rVV10 predicts that PbCdTe2 [P3m1] has a cell volume per atom of 35.6 Å^3/atom.
r2SCAN+rVV10 gives K5USe5 [C2/m] an electron effective mass m* of 4.30 m₀.
r²SCAN gives AlMnLiH6 [P21/c, No. 14] an electron effective mass m_e* along the b direction of 1.4 m₀ and an effective electron mass in the a direction of 2.5 m₀.
r2SCAN+rVV10 predicts that ordered Mg0.5Zn0.5Se [P3m1, No. 156] has a formation energy of -1.12 eV atom⁻¹.
r²SCAN predicts that Ag0.2B9Fe75.8Nb2Si13 metallic glass (remark: a learned potential made the glass) has a phonon heat capacity C_v(500 K) in the harmonic approximation of 0.480 kJ/(kg K) and a phonon heat capacity C_v(600 K) in the harmonic approximation of 0.487 kJ/(kg K).
r2SCAN with HSE06 band edges predicts that Al substituting for Mg (Al_Mg) in LiNbO3-type SnMgO3 (in the growth that favours it most) has a formation energy in the +1 charge state with the Fermi level at the valence band maximum of -2.87 eV and a formation energy in the 0 charge state with the Fermi level at the valence band maximum of 1.24 eV.
r²SCAN gives Zr6ZnN4 [Cmcm, No. 63] an imaginary part of the interband dielectric function at 3 eV of 10 and an imaginary part of the interband dielectric function at 5 eV of 6.8.
r²SCAN predicts that Zn2AuPd [P4/mmm, No. 123] has an avg. Bader vol. (Pd) of 17.0 Å^3, an avg. Bader vol. (Au) of 19.4 Å^3 and an avg. Bader vol. (Zn) of 11.3 Å^3.